Calculated properties

Calculations on CoNiTe₆ [R-3, No. 148] with r2SCAN yield an energy above the hull (EAH) of 117 meV atom⁻¹, a cohesive energy of 2.91 eV/atom, a total DOS at the Fermi energy of 0.59 per eV per atom, an unenhanced Sommerfeld coefficient γ of 11.04 mJ/(mol K²), a ρ_calc of 7.72 g/cc and a SOC-corrected formation energy of -0.038 eV/atom.
With PBEsol+DMFT, we obtain for Pt₂Co₅(001) surface [C2/m, No. 12] (11.4 Å film) an electronic heat capacity coefficient of 191.52 mJ/(mol K²).